{"compound": "trigonal CrInPbF₆", "space_group": "P3̄1c", "method": "r²SCAN+U", "5p-projected electron count per In site in the occupied bands": 0.4, "indium 5p band centre (filled states only, valence band top at zero) [eV]": -4.88, "3d-projected electron count per Cr site in the occupied bands": 3.9, "chromium 3d band centre (filled states only, valence band top at zero) [eV]": -3.15, "2p-projected electron count per F site in the occupied bands": 5.6, "fluorine 2p band centre (filled states only, valence band top at zero) [eV]": -4.70}
{"compound": "tetragonal AlPtRhHf", "space_group": "I4̄m2", "method": "DFT (r2SCAN)", "3p-projected electron count per Al site in the occupied bands": 2.3, "centroid of the occupied Al 3p PDOS (EF = 0) [eV]": -4.06}
{"compound": "orthorhombic PuCe₃O₈", "space_group": "Cmmm", "method": "r²SCAN+U", "5f-projected electron count per Pu site in the occupied bands": 4.7, "plutonium 5f band centre (filled states only, valence band top at zero) [eV]": -1.32, "2p-projected electron count per O site in the occupied bands": 4.7, "oxygen 2p band centre (filled states only, valence band top at zero) [eV]": -2.45}
{"compound": "Heusler InAu₂Sc", "method": "DFT (r2SCAN)", "5p-projected electron count per In site in the occupied bands": 2.7, "centroid of the occupied In 5p PDOS (EF = 0) [eV]": -3.48}
{"compound": "Hg3VSe2F6", "space_group": "C2/m", "method": "r²SCAN+U+rVV10", "5d-projected electron count per Hg site in the occupied bands": 9.9, "mercury 5d band centre (filled states only, valence band top at zero) [eV]": -6.27, "3d-projected electron count per V site in the occupied bands": 2.7, "vanadium 3d band centre (filled states only, valence band top at zero) [eV]": -4.00, "4p-projected electron count per Se site in the occupied bands": 4.6, "selenium 4p band centre (filled states only, valence band top at zero) [eV]": -2.79}
{"compound": "rhombohedral In₂Pd₂Mg₃", "space_group": "R3̄m", "method": "DFT (r2SCAN)", "4d-projected electron count per Pd site in the occupied bands": 9.5, "centroid of the occupied Pd 4d PDOS (EF = 0) [eV]": -3.41, "5s-projected electron count per In site in the occupied bands": 1.4, "centroid of the occupied In 5s PDOS (EF = 0) [eV]": -5.91, "5p-projected electron count per In site in the occupied bands": 2.9, "centroid of the occupied In 5p PDOS (EF = 0) [eV]": -2.76}
{"compound": "tetragonal MnTl₂LiF₆", "space_group": "I4/mmm", "method": "r²SCAN+U", "2p-projected electron count per F site in the occupied bands": 5.6, "fluorine 2p band centre (filled states only, valence band top at zero) [eV]": -3.39}
{"compound": "tetragonal SnMoNb₁₄", "space_group": "P4/mmm", "method": "DFT (r2SCAN)", "4d-projected electron count per Nb site in the occupied bands": 4.2, "centroid of the occupied Nb 4d PDOS (EF = 0) [eV]": -1.76, "4d-projected electron count per Mo site in the occupied bands": 5.2, "centroid of the occupied Mo 4d PDOS (EF = 0) [eV]": -2.00, "5s-projected electron count per Sn site in the occupied bands": 1.2, "centroid of the occupied Sn 5s PDOS (EF = 0) [eV]": -8.56}
{"compound": "trigonal Zn₆RhLa₂", "space_group": "P3̄m1", "method": "DFT (r2SCAN)", "3d-projected electron count per Zn site in the occupied bands": 10, "centroid of the occupied Zn 3d PDOS (EF = 0) [eV]": -7.30}
{"compound": "rhombohedral Au₃Ba₈Si₄₃", "space_group": "R32", "method": "DFT (r2SCAN)", "5p-projected electron count per Ba site in the occupied bands": 6.0, "centroid of the occupied Ba 5p PDOS (EF = 0) [eV]": -14.57, "5d-projected electron count per Au site in the occupied bands": 9.6, "centroid of the occupied Au 5d PDOS (EF = 0) [eV]": -5.81, "3p-projected electron count per Si site in the occupied bands": 3.0, "centroid of the occupied Si 3p PDOS (EF = 0) [eV]": -4.47}
{"compound": "trigonal Cu₈Pd₃Y", "space_group": "P3m1", "method": "DFT (r2SCAN)", "4d-projected electron count per Y site in the occupied bands": 2.3, "centroid of the occupied Y 4d PDOS (EF = 0) [eV]": -3.10, "4d-projected electron count per Pd site in the occupied bands": 9.4, "centroid of the occupied Pd 4d PDOS (EF = 0) [eV]": -2.65, "3d-projected electron count per Cu site in the occupied bands": 9.8, "centroid of the occupied Cu 3d PDOS (EF = 0) [eV]": -2.99}
{"compound": "hexagonal Sn₃Pd₂RhY₃", "space_group": "P6̄2m", "method": "DFT (r2SCAN)", "4d-projected electron count per Y site in the occupied bands": 2.0, "centroid of the occupied Y 4d PDOS (EF = 0) [eV]": -2.44, "4d-projected electron count per Rh site in the occupied bands": 8.4, "centroid of the occupied Rh 4d PDOS (EF = 0) [eV]": -2.56, "4d-projected electron count per Pd site in the occupied bands": 9.3, "centroid of the occupied Pd 4d PDOS (EF = 0) [eV]": -3.48}